Computed values

crystal, space group, functional, remark, result
BiRbF4, I4_1md, DFT-r2SCAN, -, total magnetic moment 0.00 μB per formula unit
RuNaO3, R-3c, DFT-PBEsol, not the ground state; doubtful, total spin moment 0.74 μB/formula unit
VFeO3, R3c, PBEsol+SOC, other calculations of this phase find no net moment, net moment 4.72 μB/formula unit
Sr2TiTaSe6, P4/mmm, DFT-PBE, -, total spin moment per formula unit 0.22 μB
Ru2MnAs, Fm-3m, DFT-HSE06, other calculations of this phase find no net moment, total magnetization per formula unit 4.07 Bohr magnetons
half-Heusler SnPtTi, -, r²SCAN+rVV10, -, total spin moment per formula unit 0.00 μB
AuCoMn2Sb2, R3m, DFT-PBE, another spin order may be lower, total spin moment per formula unit 8.02 μB
HfAsPS2, R3m, r²SCAN+rVV10, -, magnetic moment 0.00 μB per formula unit
Fe3OsO8, Cmmm, r²SCAN+U, -, magnetic moment 0.00 μB/formula unit
NiCuCl4, Cmmm, revPBE, another spin order may be lower, magnetic moment 1.01 μB/formula unit
sylvanite AuAgTe4, -, DFT-r2SCAN, -, net moment 0.00 μB/formula unit
MoVNb2Se6, P6_322, DFT-r2SCAN, -, total spin moment 3.0 μB/formula unit
LiKSO4, Pna2_1, DFT-r2SCAN, -, total spin moment per formula unit 0.00 μB
Cu2W5V3, P2_1/m, DFT-r2SCAN, the magnetic order is undecided, magnetic moment 0.37 μB per formula unit
MnN2O6, Pa-3, r²SCAN+U, -, net magnetic moment 0.00 μB per formula unit
NiBa4SbO8, Cmmm, B3PW91, other calculations of this phase find no net moment, magnetic moment per formula unit 1.00 μB
ZrSc6N7, R-3, DFT-r2SCAN, -, magnetic moment 0.00 μB per formula unit
CsYMgTe3, Cmcm, DFT-r2SCAN, -, magnetic moment per formula unit 0.00 μB
Sn2HgLa, P4/mmm, DFT-r2SCAN, -, magnetic moment per formula unit 0.00 μB
NiFe3Li3O8, R-3m, DFT-PBEsol, other calculations of this phase find no net moment, total magnetic moment 3.0 μB per formula unit
Ba2Ag2CoO2Se2, I4/mmm, DFT-r2SCAN, other calculations of this phase find no net moment, net moment per formula unit 2.88 μB
CePO4, C2/m, r²SCAN+U, the magnetic order is undecided, net moment per formula unit 0.00 μB
V6ON5, P-62m, DFT-PBEsol, -, net moment 0.00 μB/formula unit
Cs3NiO5C, P-1, r²SCAN+U, -, total magnetic moment 0.00 μB/formula unit
Gd2O2(CN2), P-3m1, DFT-r2SCAN, -, net moment per formula unit 0.00 μB
Zn3MgO4, I4/mmm, DFT-r2SCAN, -, magnetic moment per formula unit 0.00 μB
TiKCs2Br6, Immm, r²SCAN+U+rVV10, -, total magnetic moment 1.0 μB per formula unit
RuScSb, F-43m, DFT-PBEsol, -, net moment per formula unit 0.00 μB
Cs4La3PaSe8, R-3m, r²SCAN+rVV10, -, total spin moment 0.00 μB/formula unit
Cr3F8, P2, DFT-r2SCAN, -, magnetic moment 4.00 μB/formula unit
ZrTiPd, Amm2, DFT-r2SCAN, -, total spin moment 0.26 μB per formula unit
BiNi2V, P4/nmm, DFT-r2SCAN, -, magnetic moment 0.00 μB/formula unit